RbMnSe$_2$O$_6$ (P6$_3$mc) | PBE+U | unit cell volume (20 atoms): 347.2 Å³
Li$_2$TlSbF$_6$ (R3) | rev-vdW-DF2 | conventional cell volume (hexagonal axes): 507.3 Å³ | number of formula units Z: 3
Sn3ZnO4 (Pmm2) | SevenNet-l3i5+D3(BJ) (machine-learned potential) | unit cell volume (8 atoms): 139.0 Å³
Na$_2$GaIO$_6$ (P2$_1$/c) | HSEsol | volume of the conventional unit cell (20 atoms): 207.4 Å³